Computed values

HSE06+SOC predicts that Ag2CdSiTe3Se (Cm, No. 8) has an intrinsic Seebeck coefficient along the direction of highest electrical conductivity at 600 K of -264 μV/K, an intrinsic Seebeck coefficient along the direction of highest electrical conductivity at 900 K of -199 μV/K, a Seebeck coefficient α without doping (second most conductive axis, T = 600 K) of -734 μV/K, a Seebeck coefficient α without doping (second most conductive axis, T = 900 K) of -498 μV/K, a thermopower S at 600 K (undoped, direction of third-highest electrical conductivity) of -615 μV/K and a thermopower S at 900 K (undoped, direction of third-highest electrical conductivity) of -427 μV/K.
HSE06+SOC gives GaSe2 (P-1, No. 2) an intrinsic Seebeck coefficient along the direction of highest electrical conductivity at 900 K of -624 μV/K, a Seebeck coefficient α without doping (second most conductive axis, T = 900 K) of -612 μV/K and a thermopower S at 900 K (undoped, direction of third-highest electrical conductivity) of -420 μV/K.
r²SCAN+SOC predicts that PbFCl-type NdSeF has a thermopower S (undoped, a direction, 600 K) of -106 μV/K, a thermopower S (undoped, a direction, 900 K) of -158 μV/K, an intrinsic Seebeck coefficient along the c axis at 600 K of -910 μV/K and an intrinsic Seebeck coefficient along the c axis at 900 K of -575 μV/K.
r²SCAN+SOC predicts that CuAsO3 (R-3, No. 148) (remark: The undoped crystal's own electrons and holes change the coefficient by 10 μV/K or more up to 10²¹ per cm³ at 300 K, up to 10²¹ at 600 K and up to 10²¹ at 900 K, and the second set's often at heavier doping and lower temperature too. Those values, of which some even have their sign reversed, hang on the overlap, and on giving electrons and holes the same relaxation time. r2SCAN can close a real gap. HSE06 gives these bands a gap of 0.80 eV; The holes are so heavy that they may hop rather than move in bands, which the calculation assumes) has a S (undoped, 300 K) of -46 μV/K, a S (undoped, 600 K) of -60 μV/K and a S (undoped, 900 K) of -66 μV/K.
r²SCAN+SOC gives Ga3AsTe2Se (Cm, No. 8) (remark: The undoped crystal's own electrons and holes change the coefficient by 10 μV/K or more up to 10¹⁸ per cm³ at 900 K, and the second set's often at heavier doping and lower temperature too. Those values hang on the gap, and on giving electrons and holes the same relaxation time. r2SCAN usually makes a gap too narrow. HSE06 gives these bands a gap of 1.31 eV) an intrinsic Seebeck coefficient along the direction of highest electrical conductivity at 600 K of -114 μV/K, an intrinsic Seebeck coefficient along the direction of highest electrical conductivity at 900 K of -108 μV/K, a Seebeck coefficient α without doping (second most conductive axis, T = 600 K) of -685 μV/K, a Seebeck coefficient α without doping (second most conductive axis, T = 900 K) of -522 μV/K, a thermopower S at 600 K (undoped, direction of third-highest electrical conductivity) of -746 μV/K and a thermopower S at 900 K (undoped, direction of third-highest electrical conductivity) of -543 μV/K.
r²SCAN+SOC gives AgCuIn2Se4 (I-42m, No. 121) (remark: The undoped crystal's own electrons and holes change the coefficient by 10 μV/K or more up to 10¹⁹ per cm³ at 300 K, up to 10²⁰ at 600 K and up to 10²⁰ at 900 K, and the second set's often at heavier doping and lower temperature too. Those values, of which some even have their sign reversed, hang on the gap, and on giving electrons and holes the same relaxation time. r2SCAN usually makes a gap too narrow. HSE06 gives these bands a gap of 0.59 eV) a thermopower S (undoped, a direction, 300 K) of -72 μV/K, a thermopower S (undoped, a direction, 600 K) of -58 μV/K, a thermopower S (undoped, a direction, 900 K) of -51 μV/K, an intrinsic Seebeck coefficient along the c axis at 300 K of -83 μV/K, an intrinsic Seebeck coefficient along the c axis at 600 K of -71 μV/K and an intrinsic Seebeck coefficient along the c axis at 900 K of -66 μV/K.
HSE06+SOC gives HfGeTe4 (Cmc21, No. 36) a thermopower S (undoped, a direction, 300 K) of -262 μV/K, a thermopower S (undoped, a direction, 600 K) of -210 μV/K, a thermopower S (undoped, a direction, 900 K) of -122 μV/K, a thermopower S (undoped, b direction, 300 K) of -46 μV/K, a thermopower S (undoped, b direction, 600 K) of 24 μV/K and a thermopower S (undoped, b direction, 900 K) of 41 μV/K.
r²SCAN+SOC gives Y6PdBr10 (P-1) (remark: The undoped crystal's own electrons and holes change the coefficient by 10 μV/K or more up to 10¹⁹ per cm³ at 600 K and up to 10²⁰ at 900 K, and the second set's often at heavier doping and lower temperature too. Those values, of which some even have their sign reversed, hang on the gap, and on giving electrons and holes the same relaxation time. r2SCAN usually makes a gap too narrow. HSE06 gives these bands a gap of 0.72 eV) a S (undoped, 300 K) of -276 μV/K, a S (undoped, 600 K) of -233 μV/K and a S (undoped, 900 K) of -219 μV/K.
r²SCAN+SOC predicts that Cu2CdSnSeS3 (Cm, No. 8) (remark: The undoped crystal's own electrons and holes change the coefficient by 10 μV/K or more up to 10¹⁸ per cm³ at 300 K, up to 10¹⁹ at 600 K and up to 10²⁰ at 900 K, and the second set's often at heavier doping and lower temperature too. Those values, of which some even have their sign reversed, hang on the gap, and on giving electrons and holes the same relaxation time. r2SCAN usually makes a gap too narrow. HSE06 gives these bands a gap of 0.97 eV) has a S (undoped, 300 K) of -278 μV/K, a S (undoped, 600 K) of -128 μV/K and a S (undoped, 900 K) of -87 μV/K.
r²SCAN+SOC gives AgVOF4 (P21/c, No. 14) (remark: The holes are so heavy that they may hop rather than move in bands, which the calculation assumes) an intrinsic Seebeck coefficient along the direction of highest electrical conductivity at 900 K of 835 μV/K and a Seebeck coefficient α without doping (second most conductive axis, T = 900 K) of 717 μV/K.
r²SCAN+SOC predicts that ScSb3S6 (P21/m) (remark: The undoped crystal's own electrons and holes change the coefficient by 10 μV/K or more up to 10¹⁸ per cm³ at 900 K, and the second set's often at heavier doping and lower temperature too. Those values hang on the gap, and on giving electrons and holes the same relaxation time. r2SCAN usually makes a gap too narrow. HSE06 gives these bands a gap of 1.38 eV) has an intrinsic Seebeck coefficient along the direction of highest electrical conductivity at 600 K of -489 μV/K, an intrinsic Seebeck coefficient along the direction of highest electrical conductivity at 900 K of 90 μV/K, a Seebeck coefficient α without doping (second most conductive axis, T = 600 K) of 64 μV/K, a Seebeck coefficient α without doping (second most conductive axis, T = 900 K) of -394 μV/K, a thermopower S at 600 K (undoped, direction of third-highest electrical conductivity) of 307 μV/K and a thermopower S at 900 K (undoped, direction of third-highest electrical conductivity) of 264 μV/K.
r²SCAN+SOC gives HgZnS2 (I-42d, No. 122) (remark: The undoped crystal's own electrons and holes change the coefficient by 10 μV/K or more up to 10¹⁸ per cm³ at 900 K, and the second set's often at heavier doping and lower temperature too. Those values hang on the gap, and on giving electrons and holes the same relaxation time. r2SCAN usually makes a gap too narrow. HSE06 gives these bands a gap of 1.62 eV) a S (undoped, 600 K) of -570 μV/K and a S (undoped, 900 K) of -359 μV/K.
r²SCAN+SOC predicts that BaLaAgSe3 (Cmcm, No. 63) has a S (undoped, 900 K) of -276 μV/K.
r²SCAN+SOC predicts that MgScRhO4 (Imma, No. 74) has a thermopower S (undoped, a direction, 900 K) of -607 μV/K, a thermopower S (undoped, b direction, 900 K) of -358 μV/K and an intrinsic Seebeck coefficient along the c axis at 900 K of -466 μV/K.
r²SCAN+SOC gives Ag2CdSiTe3S (Cm, No. 8) (remark: The undoped crystal's own electrons and holes change the coefficient by 10 μV/K or more up to 10¹⁹ per cm³ at 900 K, and the second set's often at heavier doping and lower temperature too. Those values hang on the gap, and on giving electrons and holes the same relaxation time. r2SCAN usually makes a gap too narrow. HSE06 gives these bands a gap of 1.13 eV) a S (undoped, 600 K) of -338 μV/K and a S (undoped, 900 K) of -236 μV/K.
HSE06+SOC gives Ba2Bi2O2Se3 (C2/m, No. 12) a S (undoped, 900 K) of 14 μV/K.
r²SCAN+SOC gives Bi2In4S9 (P21/m, No. 11) a S (undoped, 900 K) of -614 μV/K.
r²SCAN+SOC gives Hg5Te4Se (R3m, No. 160) (remark: The undoped crystal's own electrons and holes change the coefficient by 10 μV/K or more up to 10¹⁹ per cm³ at 300 K, up to 10²⁰ at 600 K and up to 10²⁰ at 900 K, and the second set's often at heavier doping and lower temperature too. Those values, of which some even have their sign reversed, hang on the overlap, and on giving electrons and holes the same relaxation time. r2SCAN can close a real gap. HSE06 gives these bands no gap) a S (undoped, 600 K) of -24 μV/K and a S (undoped, 900 K) of -20 μV/K.
HSE06+SOC gives RhAsS4 (C2/m, No. 12) a S (undoped, 900 K) of 72 μV/K.
r²SCAN+SOC predicts that monoclinic Ag2Te (remark: The undoped crystal's own electrons and holes change the coefficient by 10 μV/K or more up to 10²⁰ per cm³ at 300 K, up to 10²⁰ at 600 K and up to 10²⁰ at 900 K, and the second set's often at heavier doping and lower temperature too. Those values hang on the overlap, and on giving electrons and holes the same relaxation time. r2SCAN can close a real gap. HSE06 gives these bands a gap of 0.03 eV) has an intrinsic Seebeck coefficient along the direction of highest electrical conductivity at 300 K of -46 μV/K, an intrinsic Seebeck coefficient along the direction of highest electrical conductivity at 600 K of -41 μV/K, an intrinsic Seebeck coefficient along the direction of highest electrical conductivity at 900 K of -42 μV/K, a Seebeck coefficient α without doping (second most conductive axis, T = 300 K) of -26 μV/K, a Seebeck coefficient α without doping (second most conductive axis, T = 600 K) of -24 μV/K and a Seebeck coefficient α without doping (second most conductive axis, T = 900 K) of -24 μV/K.
DFT-HSE06 gives TmAuSn (F-43m) a S (undoped, 300 K) of 17 μV/K, a S (undoped, 600 K) of 5 μV/K and a S (undoped, 900 K) of 3 μV/K.
r²SCAN+SOC predicts that GeTeSe (Immm, No. 71) (remark: The undoped crystal's own electrons and holes change the coefficient by 10 μV/K or more up to 10²¹ per cm³ at 300 K, up to 10²¹ at 600 K and up to 10²¹ at 900 K, and the second set's often at heavier doping and lower temperature too. Those values hang on the overlap, and on giving electrons and holes the same relaxation time. r2SCAN can close a real gap) has an intrinsic Seebeck coefficient along the c axis at 300 K of -11 μV/K, an intrinsic Seebeck coefficient along the c axis at 600 K of -31 μV/K and an intrinsic Seebeck coefficient along the c axis at 900 K of -54 μV/K.
r²SCAN+SOC gives Ca3Si9B36C (R3m, No. 160) a thermopower S (undoped, a direction, 900 K) of -573 μV/K and an intrinsic Seebeck coefficient along the c axis at 900 K of 321 μV/K.
HSE06+SOC gives Sr5Ca3Si4 (Pm, No. 6) an intrinsic Seebeck coefficient along the direction of highest electrical conductivity at 600 K of -549 μV/K, an intrinsic Seebeck coefficient along the direction of highest electrical conductivity at 900 K of -388 μV/K, a Seebeck coefficient α without doping (second most conductive axis, T = 600 K) of 220 μV/K, a thermopower S at 600 K (undoped, direction of third-highest electrical conductivity) of -659 μV/K and a thermopower S at 900 K (undoped, direction of third-highest electrical conductivity) of -484 μV/K.
r²SCAN+SOC gives Ga4SnSb2Se (I-42m, No. 121) (remark: The undoped crystal's own electrons and holes change the coefficient by 10 μV/K or more up to 10¹⁹ per cm³ at 600 K and up to 10¹⁹ at 900 K, and the second set's often at heavier doping and lower temperature too. Those values, of which some even have their sign reversed, hang on the gap, and on giving electrons and holes the same relaxation time. r2SCAN usually makes a gap too narrow. HSE06 gives these bands a gap of 0.59 eV) a S (undoped, 300 K) of -334 μV/K, a S (undoped, 600 K) of -198 μV/K and a S (undoped, 900 K) of -150 μV/K.
HSE06+SOC gives TaRuAs (F-43m, No. 216) a S (undoped, 900 K) of -234 μV/K.
HSE06+SOC predicts that Pt3Bi2Se2 (I213, No. 199) has a S (undoped, 300 K) of -7 μV/K, a S (undoped, 600 K) of -10 μV/K and a S (undoped, 900 K) of -11 μV/K.
HSE06+SOC predicts that zinc-blende HgTe has a S (undoped, 300 K) of -61 μV/K, a S (undoped, 600 K) of -56 μV/K and a S (undoped, 900 K) of -51 μV/K.
r²SCAN+SOC predicts that Cu2SnTe3 (Imm2, No. 44) (remark: The undoped crystal's own electrons and holes change the coefficient by 10 μV/K or more up to 10²⁰ per cm³ at 300 K, up to 10²⁰ at 600 K and up to 10²¹ at 900 K, and the second set's often at heavier doping and lower temperature too. Those values, of which some even have their sign reversed, hang on the overlap, and on giving electrons and holes the same relaxation time. r2SCAN can close a real gap. HSE06 gives these bands no gap) has a thermopower S (undoped, a direction, 300 K) of 0 μV/K, a thermopower S (undoped, a direction, 600 K) of -5 μV/K, a thermopower S (undoped, a direction, 900 K) of -9 μV/K, a thermopower S (undoped, b direction, 300 K) of -11 μV/K, a thermopower S (undoped, b direction, 600 K) of -35 μV/K and a thermopower S (undoped, b direction, 900 K) of -57 μV/K.
r²SCAN+SOC gives defect chalcopyrite HgGa2Se4 (I-4) a S (undoped, 900 K) of -567 μV/K.
r²SCAN+SOC predicts that Cu2GeSe3 (Cc, No. 9) (remark: The undoped crystal's own electrons and holes change the coefficient by 10 μV/K or more up to 10¹⁹ per cm³ at 300 K, up to 10²⁰ at 600 K and up to 10²⁰ at 900 K, and the second set's often at heavier doping and lower temperature too. Those values, of which some even have their sign reversed, hang on the gap, and on giving electrons and holes the same relaxation time. r2SCAN usually makes a gap too narrow. HSE06 gives these bands a gap of 0.42 eV) has a thermopower S at 300 K (undoped, direction of third-highest electrical conductivity) of -105 μV/K, a thermopower S at 600 K (undoped, direction of third-highest electrical conductivity) of -84 μV/K and a thermopower S at 900 K (undoped, direction of third-highest electrical conductivity) of -47 μV/K.
r²SCAN+SOC gives delta-Y2S3 (P21/m) an intrinsic Seebeck coefficient along the direction of highest electrical conductivity at 900 K of -576 μV/K, a Seebeck coefficient α without doping (second most conductive axis, T = 900 K) of 174 μV/K and a thermopower S at 900 K (undoped, direction of third-highest electrical conductivity) of 490 μV/K.